Computed values

CoCu (Pm3̄m)
functional: r2SCAN
volume of the conventional unit cell: 22.29 Å³
number of atoms in the cell: 2

CuAuI2 (Pccm)
functional: optB86b-vdW
volume of the conventional unit cell (Z = 2): 234.4 Å³
volume per atom: 29.30 Å³

niobium(V) fluoride (NbF₅) (C2/m)
functional: B3LYP
remark: it relaxed far from the starting structure
cell volume: 1247 Å³
number of formula units Z: 8

AcInOTe₂ (P4/nmm)
functional: HSE06
unit cell volume: 280.9 Å³
number of formula units Z: 2

Ta₃Ni₂C₃ (I4/mmm)
functional: r2SCAN
volume of the unit cell (Z = 2): 183.5 Å³

ErCo₂Ni₃In (Pnma)
functional: PBE
volume of the conventional unit cell (Z = 4): 399.0 Å³

Ni2AgCu3 (Pm)
functional: PET-OMat-S (machine-learned potential)
conventional cell volume: 74.37 Å³
number of formula units Z: 1
volume per atom: 12.39 Å³

Ti₃V₂CrN₆ (C2/m)
functional: r2SCAN
conventional cell volume (24 atoms): 221.4 Å³

Ni₄CuZn₂ (Immm)
functional: r2SCAN
unit cell volume (14 atoms): 161.4 Å³
volume per atom: 11.53 Å³

CuAlS2 (R-3m)
functional: HSE06
unit cell volume (hexagonal axes): 223.4 Å³
number of atoms in the cell: 12
volume per atom: 18.62 Å³

AgCuCoSn (Pmmm)
functional: SevenNet-0 (machine-learned potential)
remark: doubtful: it relaxed to a cell whose proportions differ from the given one's by over 8%
unit-cell volume (Z = 1): 62.10 Å³

epsilon-Cu₃Sn (Cmcm)
functional: rev-vdW-DF2
unit cell volume (80 atoms): 1150 Å³

LiZrPtGa (F4̄3m)
functional: r2SCAN
conventional cell volume: 251.2 Å³
number of formula units Z: 4
volume per atom: 15.70 Å³

Rb₄BaF₅ (I4/m)
functional: r2SCAN
unit cell volume: 639.6 Å³
number of formula units Z: 2
volume per atom: 31.98 Å³

Fe₃CoSi₄ (P3)
functional: r2SCAN
conventional cell volume: 259.4 Å³
number of atoms in the cell: 24
volume per atom: 10.81 Å³

Li₁₂Fe₄TaO₃(HPO₄)₃(PO₄)₄(OH) (P1)
functional: r²SCAN+U
unit cell volume (60 atoms): 586.8 Å³

Ba₄Fe₄O₁₁ (Amm2)
functional: r²SCAN+U
volume of the unit cell (Z = 2): 541.5 Å³

Li₂SiS₃ (Imm2)
functional: r2SCAN
unit cell volume (Z = 2): 231.1 Å³

PtIrCl8 (C222)
functional: r²SCAN+rVV10
conventional cell volume (Z = 4): 948.0 Å³

LuRbO2 (R-3m)
functional: HSE06
volume of the conventional unit cell (hexagonal axes, Z = 3): 225.4 Å³
volume per atom: 18.78 Å³

Be₂Cd₂HgTe₅ (R3m)
functional: PBEsol
volume of the unit cell (hexagonal axes, 30 atoms): 876.8 Å³

BaTiO3 (Amm2)
functional: SevenNet-0 (machine-learned potential)
unit-cell volume (10 atoms): 136.1 Å³
volume per atom: 13.61 Å³

HgSb₂Te₂Cl₂ (C2/m)
functional: PET-OMat-S (machine-learned potential)
unit cell volume (Z = 2): 469.7 Å³
volume per atom: 33.55 Å³

Cr12SnSi3 (Fm-3)
functional: r2SCAN
unit cell volume (64 atoms): 755.8 Å³
volume per atom: 11.81 Å³

zirconium(IV) sulfide (ZrS₂) (I4₁/amd)
functional: PBEsol
unit cell volume (Z = 4): 275.7 Å³

Au₂SbTe (R3̄m)
functional: r2SCAN
unit-cell volume (hexagonal axes, 12 atoms): 283.1 Å³
volume per atom: 23.59 Å³

BaInI3 (Pnma)
functional: r2SCAN
cell volume V: 869.0 Å³
number of atoms in the cell: 20
volume per atom: 43.45 Å³

Nb (Im-3m)
functional: r2SCAN
unit cell volume (2 atoms): 36.64 Å³

VAgAl2 (P4/mmm)
functional: PET-OMAD-S (machine-learned potential)
cell volume V (Z = 1): 59.77 Å³
volume per atom: 14.94 Å³

Cu₂HfGa (Fm3̄m)
functional: r2SCAN
conventional cell volume: 230.6 Å³
number of atoms in the cell: 16

ordered Al₀.₅Ga₀.₅As (P3m1)
functional: GFN1-xTB (tight binding)
conventional cell volume (4 atoms): 91.18 Å³

nickel monoaluminide (NiAl) (R3̄m)
functional: LDA
volume of the conventional unit cell (hexagonal axes, 6 atoms): 71.21 Å³